Computed values

vertical MoTeSe/PtTeS heterostructure of monolayers
functional: r2SCAN+rVV10 with HSE06 band edges
remark: this method failed a lab check: barrier for holes
VBM of PtTeS relative to MoTeSe: -0.565 eV

PbO on SnS2
functional: r2SCAN+rVV10 with HSE06 band edges
remark: unreliable, as it has next to no gap; this method failed a lab check: barrier for holes
VBM of SnS2 relative to PbO: -1.65 eV

CdPSe3 on GeSe
functional: r2SCAN+rVV10 with HSE06 band edges
remark: this method failed a lab check: barrier for holes
VBM of GeSe relative to CdPSe3: 1.219 eV

vertical BiITe/BiOBr heterostructure of monolayers
functional: r2SCAN+rVV10 with HSE06 band edges
remark: this method failed a lab check: barrier for holes
VBM of BiOBr relative to BiITe: -2.15 eV

vertical GaS/PbBi2Te4 heterostructure of monolayers
functional: r2SCAN+rVV10 with HSE06 band edges
remark: this method failed a lab check: barrier for holes
VBM of PbBi2Te4 relative to GaS: 1.264 eV

vertical MoTeS/WSSe heterostructure of monolayers
functional: r2SCAN+rVV10 with HSE06 band edges
remark: this method failed a lab check: barrier for holes
VBM of WSSe relative to MoTeS: 0.950 eV

vertical WSeTe/WTeS heterostructure of monolayers
functional: r2SCAN+rVV10 with HSE06 band edges
remark: this method failed a lab check: barrier for holes
VBM of WTeS relative to WSeTe: -1.282 eV

vertical MoSTe/PtSe2 heterostructure of monolayers
functional: r2SCAN+rVV10 with HSE06 band edges
remark: this method failed a lab check: barrier for holes
VBM of PtSe2 relative to MoSTe: -0.906 eV

ZrS3 on phosphorene
functional: r2SCAN+rVV10 with HSE06 band edges
remark: this method failed a lab check: barrier for holes
VBM of phosphorene relative to ZrS3: 1.247 eV

vertical MoTe2/arsenene heterostructure of monolayers
functional: r2SCAN+rVV10 with HSE06 band edges
remark: this method failed a lab check: barrier for holes
VBM of arsenene relative to MoTe2: -0.579 eV

vertical WSeTe/MoTe2 heterostructure of monolayers
functional: r2SCAN+rVV10 with HSE06 band edges
remark: this method failed a lab check: barrier for holes
VBM of MoTe2 relative to WSeTe: -0.371 eV

vertical PtSTe/W0.25Mo0.75S2 heterostructure of monolayers
functional: r2SCAN+rVV10 with HSE06 band edges
remark: this method failed a lab check: barrier for holes
VBM of W0.25Mo0.75S2 relative to PtSTe: -1.092 eV